{"compound": "C11H12OS2", "space_group": "P-1", "method": "r²SCAN+rVV10", "energy above hull (E_hull) [meV/atom]": 158, "cohesive energy (E_coh) [eV per atom]": 4.77, "theoretical density [g/cc]": 1.50}
{"compound": "amorphous Ge50Se30Te20", "method": "DFT-r2SCAN", "remark": "a learned potential made the glass", "low-frequency dielectric constant": 25.569}
{"compound": "RhAu5", "space_group": "No. 8", "method": "DFT-r2SCAN", "rhodium 4d occupation number per atom": 8.4, "occupied Rh 4d band center relative to the Fermi level [eV]": -1.88, "gold 5d occupation number per atom": 9.7, "occupied Au 5d band center relative to the Fermi level [eV]": -4.26}
{"compound": "AlGa2PAs2", "space_group": "No. 119", "system": "+3% uniaxial strain along [100]", "method": "DFT-PBEsol", "softest optical mode frequency at q = 0 (negative if unstable) [1/cm]": 80.52}
{"compound": "SrZn2P2", "space_group": "No. 164", "method": "HSE06 with spin–orbit coupling", "σ/τ at zero doping and T = 900 K [×10¹⁸ per Ω m s]": 0.0014}
{"compound": "SrZn2As2", "space_group": "P-3m1", "system": "interstitial Zn", "method": "r²SCAN with HSE06 band edges", "ε(+2/+1) − E_v [eV]": 0.39, "E_c − ε(+2/+1) [eV]": 0.76, "ε(+1/0) − E_v [eV]": 0.74, "E_c − ε(+1/0) [eV]": 0.40}
{"compound": "vacancy-ordered double perovskite Cs2SnCl6", "space_group": "Fm-3m", "system": "(331) surface, ending in 2 Cl over CsCl", "method": "r²SCAN+rVV10", "surface energy [J m-2]": 0.2}
{"compound": "palmierite-type Sr3V2O8(0001)/rhombohedral AlF3(0001) heterointerface", "method": "r²SCAN+rVV10 with HSE06 band edges", "band offset VBM(Sr3V2O8) − VBM(AlF3) [eV]": 9.01, "band offset CBM(Sr3V2O8) − CBM(AlF3) [eV]": 3.50}
{"compound": "PdSnSb2", "space_group": "No. 65", "method": "PET-MAD-S 1.6 (machine-learned potential)", "bulk elastic modulus [GPa]": 67}
{"compound": "Mg2Y2LuIn", "space_group": "P-3m1", "system": "+0.75% biaxial strain in the (0001) plane", "method": "PET-OMAD-S (machine-learned potential)", "softest optical mode frequency at q = 0 (negative if unstable) [1/cm]": 66.68}
{"compound": "Li2TaNbO4", "space_group": "No. 187", "system": "1 + 1 superlattice", "method": "DFT-r2SCAN", "E_f [eV per atom]": -2.6}
{"compound": "In2Te3", "space_group": "No. 9", "method": "DFT-r2SCAN", "Kurtz–Perry effective second-harmonic generation coefficient d_KP [pm/V]": 115, "largest second-harmonic generation d coefficient for all-parallel polarisations [pm/V]": 259, "Miller δ [pm/V]": 0.237}
{"compound": "ZnFe2F6", "space_group": "P21/c", "method": "r²SCAN+U shifted to the HSE06 gap", "n_∞": 1.51, "optical permittivity ε_opt": 2.29, "index of refraction at 589 nm": 1.52, "birefringence Δn at long wavelengths": 0.032, "refractive-index anisotropy at 589 nm": 0.033, "Abbe number": 63}
{"compound": "ScInSeS", "space_group": "No. 160", "method": "DFT-r2SCAN", "averaged LO-phonon energy E_LO [meV]": 24}
{"compound": "C2H8CaO6P2", "space_group": "No. 15", "method": "r²SCAN+rVV10", "m_e* [m_e]": 0.59}
{"compound": "La3Mn4Sn4", "space_group": "No. 71", "system": "(001) facet, a half-occupied layer of LaSn2 termination above La", "method": "DFT-r2SCAN", "outward relaxation of surface La atoms relative to the slab center [Å]": 0.01, "outward relaxation of surface Sn atoms relative to the slab center [Å]": -0.14}
{"compound": "BaLa11", "space_group": "No. 164", "method": "r²SCAN+rVV10", "E_f [eV per atom]": 0.0}
{"compound": "MgSi2B12", "space_group": "No. 62", "system": "nitrogen at the silicon position, site 4c at 0.08 0.25 0.87", "method": "r²SCAN with HSE06 band edges", "ZPL energy for hole capture by the 0 charge state [eV]": 1.39, "Franck–Condon shift for hole capture at charge 0 [eV]": 0.48, "average vibrational quantum for hole capture by a center of charge 0 [meV]": 62, "lower limit of the Huang-Rhys parameter for hole capture at q = 0": 7.6, "classical barrier for nonradiative hole capture in charge state 0 [eV]": 0.44, "peak photon energy emitted if hole capture by the 0 charge state is radiative [eV]": 0.92}
{"compound": "La5Mo2O12", "space_group": "P1", "method": "r²SCAN+U", "band gap pressure coefficient [meV/GPa]": -5.5, "calculated V(dE_g/dV) [eV]": 0.74, "calculated a_V (lowest direct gap) [eV]": 0.67, "log-log slope of magnetic moment versus volume": 0.87, "bulk modulus of elasticity [GPa]": 135}
{"compound": "LiInSiO4", "space_group": "Pnma", "system": "at 300 K", "method": "DFT-r2SCAN", "frequency at 50% cumulative lattice thermal conductivity for 100 nm grains [1/cm]": 82, "frequency at 90% cumulative lattice thermal conductivity for 100 nm grains [1/cm]": 233}
{"compound": "ordered Mg0.75Zn0.25O", "space_group": "No. 221", "system": "at 300 K", "method": "DFT-r2SCAN", "cubic anharmonic force as a percentage of the harmonic force at classical thermal displacements": 13, "percentage contribution of four-phonon processes to the scattering of heat-carrying phonons": 10, "percentage of lattice thermal conductivity from wave-like tunnelling": 3}
{"compound": "CaLa2PtO6", "space_group": "No. 11", "system": "no spin", "method": "DFT-r2SCAN", "calculated minimum direct band gap [eV]": 2.12}
{"compound": "β-PtO2", "space_group": "Pnnm", "system": "Pt 4f core level, reference: platinum, in space group 225", "method": "DFT-r2SCAN", "E_B referred to the valence-band maximum (VBM) [eV]": 73.56, "binding energy shift ΔE_B [eV]": 2.49, "initial-state BE shift [eV]": 1.48, "BE shift due to core-hole screening [eV]": 1.01}
{"compound": "SrMgGaGe2", "space_group": "No. 119", "method": "DFT-r2SCAN", "Fermi-level density of states [per eV per atom]": 0.33}
{"compound": "V3Mo2", "space_group": "No. 166", "system": "-2.25% uniaxial strain along [0001]", "method": "DFT (LDA)", "calculated E_gap [eV]": 0.0}
{"compound": "Cr3(P2O7)2", "space_group": "No. 2", "method": "r²SCAN+U", "remark": "the magnetic order is undecided", "magnetization M [μB/atom]": 0.1}
{"compound": "Ba2AuGe", "space_group": "P21/m", "method": "DFT-r2SCAN", "Drude plasma energy ħΩ_p [eV]": 2.25, "root mean square (RMS) electron velocity on the Fermi surface [×10⁵ m/s]": 3.27, "product of resistivity and mean free path [×10⁻¹⁶ Ω m²]": 33.9, "plasma frequency along the direction where it is lowest [eV]": 1.52, "maximum Drude plasma frequency [eV]": 3.14, "resistivity × MFP along the best axis [×10⁻¹⁶ Ω m²]": 17.9}
{"compound": "K2SrSnS4", "space_group": "No. 121", "system": "-3% biaxial strain in the (001) plane", "method": "DFT-r2SCAN", "lattice parameter a [Å]": 7.469, "cell length c [Å]": 7.380, "theoretical density [g/cc]": 3.330, "⟨d_NN⟩ [Å]": 2.655, "d_min(K–first shell) [Å]": 3.098, "longest K–neighbour distance in the first coordination sphere [Å]": 3.735}
{"compound": "Sc2Zn", "space_group": "Cmcm", "method": "DFT-r2SCAN", "ħω_p (intraband, unscreened) [eV]": 3.00, "smallest principal Drude plasma energy ħω_p [eV]": 2.66, "first (lowest) plasmon energy [eV]": 13.21, "plasmonic FOM (−Re ε/Im ε) at 633 nm": 0.04, "total solar absorptance of an opaque surface [%]": 45, "T_vis of a 10 nm film [%]": 28}
{"compound": "C5H11O6P", "space_group": "P-1", "method": "r²SCAN+rVV10", "bulk elastic modulus [GPa]": 13}
{"compound": "Ba2BiTaO6", "space_group": "Pmm2", "method": "DFT-PBEsol", "m_e* [m_e]": 1.13}
{"compound": "Au3Zn4", "space_group": "No. 71", "method": "DFT-r2SCAN", "interband imaginary permittivity ε″ at 0.5 eV": 87, "interband imaginary permittivity ε″ at 0.75 eV": 56, "interband imaginary permittivity ε″ at 1 eV": 40, "interband imaginary permittivity ε″ at 1.25 eV": 23, "interband imaginary permittivity ε″ at 1.5 eV": 16, "interband imaginary permittivity ε″ at 2 eV": 9.9}